First-principles data

FeRuP3 (space group C2/m) / r2SCAN+rVV10 (remark: the magnetic order is undecided) / maximum atomic magnetic moment μ_max: 0.65 μB / volume magnetization μ_0M: 0.00 T / Fermi-level spin polarization magnitude: 0.00 % / energy advantage of parallel spin alignment over the best alternative arrangement: -2 meV per magnetic atom
Sn2Pd9Ca (space group P4/mmm) / r2SCAN / optical dielectric constant (real part, 633 nm): -7.9 / Im(ε) at 633 nm: 26
Ni3Co2Se8 (space group C2/m) / r2SCAN / N_3d(E_F) of Ni in states/(eV·Ni atom): 0.59 / N_3d(E_F) of Co in states/(eV·Co atom): 0.34 / N_4p(E_F) of Se in states/(eV·Se atom): 0.35
CuBaF6 (space group R-3m) / r2SCAN / absorptive part of the interband relative permittivity at 3 eV: 1.4 / absorptive part of the interband relative permittivity at 5 eV: 2.0
GaMg2CuS4 (space group I-42m) / r2SCAN / modulus of rigidity (G): 26.6 GPa / modulus of elasticity in tension: 70.8 GPa / Poisson's ratio ν: 0.33 / ρ: 3.13 g/cm3 / incompressibility K: 69.8 GPa / universal anisotropy index (5G_V/G_R + K_V/K_R − 6): 0.94
Ti3Hf3GeSi2 (space group P-62m) / r2SCAN (remark: metallic, and in good metals electrons carry most of the heat) / B/G ratio: 1.57 / longitudinal elastic wave velocity (v_l): 5.66 km s⁻¹ / transverse speed of sound: 3.32 km s⁻¹ / mean sound velocity v_m: 3.68 km s⁻¹ / θ_Debye: 424 K / minimal lattice thermal conductivity (k_min): 1.0 W m⁻¹ K⁻¹
Cr2Y3N6 (space group C2/m) / r2SCAN / nearest-neighbour bond length d(Cr–N): 1.78 Å / nearest-neighbour bond length d(Y–N): 2.32 Å
Fe5GaAl4 (space group P4/mmm) / r2SCAN (remark: doubtful: it relaxed to a cell whose proportions differ from the given one's by over 8%) / elastic stiffness constant C44: 49.44 GPa / maximum site-projected spin moment: 2.336 μB
SnCaSr (space group Pnma), calculated at 600 K / r2SCAN / lattice thermal conductivity κ_L of an individual 100 nm crystallite along the a axis: 0.79 W m⁻¹ K⁻¹ / intragrain lattice thermal conductivity along b for a grain size of 100 nm: 0.93 W m⁻¹ K⁻¹ / lattice thermal conductivity along the c axis within a single 100 nm grain: 0.84 W m⁻¹ K⁻¹
Na2SrHfS4 (space group P2/m) / r2SCAN / E above hull: 76 meV/atom / cohesive energy: 4.60 eV per atom / ρ: 4.02 g/cm3 / formation enthalpy with spin-orbit coupling: -1.829 eV per atom
Ga3LaSrO7 (space group Cmm2), zirconium atom occupying a lanthanum lattice site (Zr(La)), optimal growth conditions for forming the defect / r2SCAN with HSE06 band edges / energy of defect formation with the Fermi level at the gap centre: 0.50 eV
Mn4SrF12 (space group Im-3m) / HSE06 / max abs(m) in Mn atomic spheres: 3.89 μB
In3ZnCo4 (space group P4/mmm) / HSE06 / B_0: 157 GPa
tetragonal rutile VO2 (101), film thickness 4.8 Å / PBEsol+DMFT / largest screened d-shell local moment in the paramagnetic phase: 0.599 μB / maximum instantaneous local moment of a d shell: 1.595 μB / m*/m_band: 1.833
amorphous In0.93Si0.07O1.535 / r2SCAN+rVV10 (remark: a learned potential made the glass; this method failed its lab check; its conductivities tend to be low) / Allen-Feldman thermal conductivity at 300 K: 0.743 W m⁻¹ K⁻¹ / thermal diffusivity α at 300 K: 0.305 mm²/s
wolframite InTaO4 (space group P2/c), self-trapped hole / r2SCAN / energy gain upon self-trapping: 0.60 eV / level energy relative to the VBM (E − E_VBM): 1.86 eV / strain energy of the distorted lattice: 1.26 eV / hopping barrier: 0.21 eV
PtCsTeO6 (space group P312) / r2SCAN / elastic stiffness constant C11: 145 GPa / elastic stiffness constant C12: 80.5 GPa / elastic stiffness constant C13: 20.0 GPa / elastic stiffness constant C33: 55.9 GPa / elastic stiffness constant C44: 11.8 GPa / elastic stiffness constant C15: -5.0 GPa
TiS2 (space group P42/mnm) / HISS / wavenumber of the lowest-lying optical phonon at the Brillouin zone centre (negative if imaginary): 48.65 cm-1
W2Sr3O9 (space group C2/c), vanadium atom occupying a tungsten lattice site / r2SCAN with HSE06 band edges (remark: further charges may be stable) / ZPL energy for electron capture by the 0 charge state: 3.12 eV / structural relaxation energy after a defect of charge 0 captures an electron: 1.61 eV / ⟨ħω⟩ (e⁻ capture, initial q = 0): 57 meV / lower bound on the electron–phonon coupling strength (Huang–Rhys S) for electron capture at defect charge 0: 28.2 / classical NMP barrier (e⁻ capture, initial charge state 0): 0.35 eV / emission peak energy for radiative electron capture in charge state 0: 1.51 eV
Sb2Se3 (021) (space group P21/c), top layer 2 Se, then Sb / r2SCAN+rVV10 / surface energy per unit area: 0.3 J m⁻²
Mg5P8 (space group C2/m) / AFQMC on cohesion (with the RPA's size correction) / AFQMC cohesive energy: 3.30 eV per atom / correlation fraction of the cohesive energy (E_coh^corr/E_coh): 53 %
Al2CuAgTe4 (space group I-4) / r2SCAN (remark: signs depend on the cell's orientation) / nonlinear optical coefficient d14: -42.9 pm/V / nonlinear optical coefficient d31: 8.51 pm/V
Zn7Mg4 (space group C2/m) / r2SCAN / bulk resistivity times mean free path along the axis where the product is largest: 32.6 ×10⁻¹⁶ Ω m²
cryolite-type CuNa3F6 (space group P21/c) / r2SCAN+U / ρ: 3.43 g/cm3 / signed distance to the hull of all other phases (positive above): -63 meV/atom